First-principles data

monoclinic KNaAg2C4N4 (P2/m); PBEsol; E_f: 0.1 eV per atom
tetragonal Na2SrBiF (P4/mmm); r2SCANh; calculated VBM–CBM gap: 1.3 eV
trigonal Au2AgGa2 (P-3m1); r2SCAN; wavenumber of the lowest-lying optical phonon at the Brillouin zone centre (negative if imaginary): 47.19 cm-1
hexagonal Hf4AlGeN2 (P-6m2); r2SCAN; 4p-projected electron count per Ge site in the occupied bands: 2.8; Ge 4p-band center vs. EF (occupied states): -3.61 eV; 2p-projected electron count per N site in the occupied bands: 4.0; N 2p-band center vs. EF (occupied states): -5.98 eV
HfZrO4 (001) [P-1] [baddeleyite (001)] grown on NiWO4 (120) [P2/c]; r2SCAN+rVV10; work of separation W_sep: 1.58 J m⁻²; smallest cross-interface atomic separation: 1.88 angstrom; dipole potential step across the interface: 0.17 eV
tetragonal Rb2NaNi2F7 (I4/mmm); r2SCAN+U; distance to the convex hull: 44 meV/atom; density: 4.25 g/cm³
tetragonal Sc4PdIn3 (P4/mmm); HSE06; E_f: -0.7 eV per atom
A15 V3Ga (Pm-3n), -1.5% biaxial strain in the (001) plane; PBEsol; wavenumber of the lowest-lying optical phonon at the Brillouin zone centre (negative if imaginary): 63.91 cm-1